| Formula | Symmetry | Case | Method | Remark | Result |
|---|---|---|---|---|---|
| H5As3O10 | P-1 | electrons | r2SCAN + spin-orbit coupling | - | Seebeck coefficient at 300 K (doping 1e+18 per cm³) -414 μV/K; Seebeck coefficient at 300 K (doping 1e+19 per cm³) -223 μV/K; Seebeck coefficient at 300 K (doping 1e+20 per cm³) -74 μV/K |
| trigonal lithium potassium sulphate | - | holes | HSE06 + spin-orbit coupling | - | Seebeck coefficient at 300 K (doping 1e+18 per cm³) 757 μV/K; Seebeck coefficient at 300 K (doping 1e+19 per cm³) 558 μV/K; Seebeck coefficient at 300 K (doping 1e+20 per cm³) 362 μV/K; Seebeck coefficient at 300 K (doping 1e+21 per cm³) 177 μV/K |
| α-triphosphorus pentanitride | C2/c, monoclinic | holes | r2SCAN + spin-orbit coupling | - | Seebeck coefficient at 300 K (doping 1e+18 per cm³) 499 μV/K; Seebeck coefficient at 300 K (doping 1e+19 per cm³) 303 μV/K; Seebeck coefficient at 300 K (doping 1e+20 per cm³) 129 μV/K |
| ordered Cs$_{0.5}$Li$_{0.5}$Br | P4/nmm, tetragonal | holes | r2SCAN + spin-orbit coupling | - | Seebeck coefficient at 300 K (doping 1e+18 per cm³) 648 μV/K; Seebeck coefficient at 300 K (doping 1e+19 per cm³) 450 μV/K; Seebeck coefficient at 300 K (doping 1e+20 per cm³) 252 μV/K; Seebeck coefficient at 300 K (doping 1e+21 per cm³) 79 μV/K |
| TeO3 | Pnma | holes | r2SCAN + spin-orbit coupling | - | Seebeck coefficient at 300 K (doping 1e+18 per cm³) 716 μV/K; Seebeck coefficient at 300 K (doping 1e+19 per cm³) 518 μV/K; Seebeck coefficient at 300 K (doping 1e+20 per cm³) 323 μV/K; Seebeck coefficient at 300 K (doping 1e+21 per cm³) 148 μV/K |
| YRh$_{3}$Si$_{2}$ | P6/mmm, hexagonal | electrons | r2SCAN + spin-orbit coupling | The undoped crystal's own electrons and holes change the coefficient by 10 μV/K or more up to 10²¹ per cm³ at 300 K, up to 10²¹ at 600 K and up to 10²¹ at 900 K, and the second set's often at heavier doping and lower temperature too. Those values hang on the overlap, and on giving electrons and holes the same relaxation time. HSE06 gives these bands no gap | Seebeck coefficient at 300 K (doping 1e+18 per cm³) -3 μV/K; Seebeck coefficient at 300 K (doping 1e+19 per cm³) -3 μV/K; Seebeck coefficient at 300 K (doping 1e+20 per cm³) -4 μV/K; Seebeck coefficient at 300 K (doping 1e+21 per cm³) -5 μV/K |
| AuPS$_{4}$ | P$\bar{1}$, triclinic | electrons | HSE06 + spin-orbit coupling | - | Seebeck coefficient at 300 K (doping 1e+18 per cm³) -522 μV/K; Seebeck coefficient at 300 K (doping 1e+19 per cm³) -325 μV/K; Seebeck coefficient at 300 K (doping 1e+20 per cm³) -148 μV/K; Seebeck coefficient at 300 K (doping 1e+21 per cm³) -49 μV/K |
| Sr2Ti3O8 | C2/m | electrons | r2SCAN + spin-orbit coupling | - | Seebeck coefficient at 300 K (doping 1e+18 per cm³) -703 μV/K; Seebeck coefficient at 300 K (doping 1e+19 per cm³) -505 μV/K; Seebeck coefficient at 300 K (doping 1e+20 per cm³) -310 μV/K; Seebeck coefficient at 300 K (doping 1e+21 per cm³) -129 μV/K |
| anhydrite III (calcium sulphate) | P6$_{2}$22, hexagonal | electrons | r2SCAN + spin-orbit coupling | - | Seebeck coefficient at 300 K (doping 1e+18 per cm³) -437 μV/K; Seebeck coefficient at 300 K (doping 1e+19 per cm³) -244 μV/K; Seebeck coefficient at 300 K (doping 1e+20 per cm³) -87 μV/K; Seebeck coefficient at 300 K (doping 1e+21 per cm³) -21 μV/K |
| BaWTeO$_{5}$F$_{2}$ | P2$_{1}$/c, monoclinic | holes | r2SCAN + spin-orbit coupling | - | Seebeck coefficient at 300 K (doping 1e+18 per cm³) 619 μV/K; Seebeck coefficient at 300 K (doping 1e+19 per cm³) 421 μV/K; Seebeck coefficient at 300 K (doping 1e+20 per cm³) 228 μV/K; Seebeck coefficient at 300 K (doping 1e+21 per cm³) 57 μV/K |
| Cs$_{2}$(N$_{3}$)Br | P4/mbm, tetragonal | holes | r2SCAN + spin-orbit coupling | - | Seebeck coefficient at 300 K (doping 1e+18 per cm³) 668 μV/K; Seebeck coefficient at 300 K (doping 1e+19 per cm³) 469 μV/K; Seebeck coefficient at 300 K (doping 1e+20 per cm³) 271 μV/K; Seebeck coefficient at 300 K (doping 1e+21 per cm³) 85 μV/K |
| Bi(SO$_{3}$)F | P2$_{1}$/m, monoclinic | electrons | HSE06 + spin-orbit coupling | - | Seebeck coefficient at 300 K (doping 1e+18 per cm³) -584 μV/K; Seebeck coefficient at 300 K (doping 1e+19 per cm³) -386 μV/K; Seebeck coefficient at 300 K (doping 1e+20 per cm³) -193 μV/K; Seebeck coefficient at 300 K (doping 1e+21 per cm³) -63 μV/K |
| BiTeS | C2/m, monoclinic | electrons | HSE06 + spin-orbit coupling | - | Seebeck coefficient at 300 K (doping 1e+18 per cm³) -56 μV/K; Seebeck coefficient at 300 K (doping 1e+19 per cm³) -68 μV/K; Seebeck coefficient at 300 K (doping 1e+20 per cm³) -107 μV/K; Seebeck coefficient at 300 K (doping 1e+21 per cm³) -12 μV/K |
| Zn$_{4}$InGaO$_{7}$ | P6$_{3}$/mmc, hexagonal | holes | r2SCAN + spin-orbit coupling | - | Seebeck coefficient at 300 K (doping 1e+18 per cm³) 666 μV/K; Seebeck coefficient at 300 K (doping 1e+19 per cm³) 468 μV/K; Seebeck coefficient at 300 K (doping 1e+20 per cm³) 276 μV/K; Seebeck coefficient at 300 K (doping 1e+21 per cm³) 98 μV/K |
| Y$_{2}$P$_{4}$O$_{13}$ | C222$_{1}$, orthorhombic | holes | HSE06 + spin-orbit coupling | - | Seebeck coefficient at 300 K (doping 1e+18 per cm³) 698 μV/K; Seebeck coefficient at 300 K (doping 1e+19 per cm³) 500 μV/K; Seebeck coefficient at 300 K (doping 1e+20 per cm³) 303 μV/K; Seebeck coefficient at 300 K (doping 1e+21 per cm³) 114 μV/K |
| Pb$_{2}$CdO$_{2}$Cl$_{2}$ | C2/m, monoclinic | holes | HSE06 + spin-orbit coupling | - | Seebeck coefficient at 300 K (doping 1e+18 per cm³) 553 μV/K; Seebeck coefficient at 300 K (doping 1e+19 per cm³) 356 μV/K; Seebeck coefficient at 300 K (doping 1e+20 per cm³) 178 μV/K; Seebeck coefficient at 300 K (doping 1e+21 per cm³) 78 μV/K |